Compound & Space group & Case & Method & Remark & Result & measured \\
\hline
Ca5VO6 & C2/m & T/K = 600 & r²SCAN+U & - & lattice thermal conductivity 8.3 W/m·K; k_L (no isotope scattering) 8.4 W/m·K; lattice thermal conductivity κ_L for 100 nm grains 5.5 W/m·K; lattice thermal diffusivity 2.8 mm²/s; C_V per unit volume 3.02 MJ/(m³ K); heat-capacity-weighted anharmonic linewidth-to-frequency ratio in percent 3.4 & - \\
Zn2AlO2N & Cmc2_1 & Co on the Zn site & r²SCAN with HSE06 band edges & further charges may be stable & spectral width of the emission at T = 300 K (e⁻ capture, initial q = +1) 0.57 eV & - \\
HfTi2Te6 & P-31c & - & PBEsol+DMFT & - & long-time d-shell moment in the paramagnet (maximum over sites) 0.127 μB; maximum short-time (τ = 0) d-shell moment 1.536 μB; quasiparticle mass enhancement 1.132 & - \\
Au contact to GaAs(110) & - & - & r²SCAN with HSE06 band edges & this method failed a lab check: a barrier's change between two contacts on one III–V crystal; this method failed a lab check: a barrier's change between two nitrides or other such compounds on Si or Ge & φ_Bn 0.82 eV; φ_Bp 0.41 eV & Au on GaAs: Schottky barrier for electrons 0.9 eV (300 K, vacuum cleaved, photoresponse), Schottky barrier for holes 0.52 eV (Fermi level above valence maximum at interface, from Schottky barrier data) \\
La2Al2GeS8 & Cmc2_1 & - & DFT (r2SCAN) & signs depend on the cell's orientation & r33^el -0.72 pm/V; r13^el 0.06 pm/V; r42^el -0.25 pm/V; r23^el -0.24 pm/V; r51^el 0.06 pm/V & - \\
Rb2Ag2HfO4 & C222 & - & hybrid DFT (HSE06) & - & conduction-band effective mass 0.44 m₀ & - \\
Rb2LaGaO4 & I-4 & - & DFT (r2SCAN) & - & heat of formation -2.34 eV per atom & - \\
HoPdGa & Pnma & - & DFT (PBEsol) & - & heat of formation -0.93 eV per atom & - \\
Sc2TiNiCu2Al3 & Amm2 & - & DFT (r2SCAN) & - & unsigned quadrupole coupling constant (QCC) of Ti 4.95 MHz; maximum titanium nuclear quadrupole resonance (NQR) frequency 0.980 MHz; main component V_zz of the EFG tensor at Ni 3.06 ×10²¹ V/m²; EFG asymmetry parameter η at the Ni site 0.12; unsigned quadrupole coupling constant (QCC) of Ni 12.0 MHz; maximum nickel nuclear quadrupole resonance (NQR) frequency 6.00 MHz & - \\
MgC2 & P4_2/mnm & - & r²SCAN+rVV10 & - & wavenumber of the lowest-lying optical phonon at the Brillouin zone centre (negative if imaginary) -109.8 1/cm & - \\
Nb3Au & Cmmm & - & DFT (r2SCAN) & - & unscreened Drude ħω_p 5.67 eV; smallest principal value of unscreened ħω_p 4.63 eV; lowest plasmon excitation energy 11.87 eV; plasmonic quality factor −ε_1/ε_2 at 633 nm 0.40; opaque-surface solar absorptance α_sol 33 %; luminous transmittance of a 10 nm thick film 19 % & - \\
NiRuAs & F-43m & - & DFT (r2SCAN) & - & Bader volume averaged over Ni sites 11.8 Å3; Bader volume averaged over Ru sites 16.7 Å3; Bader volume averaged over As sites 14.3 Å3 & - \\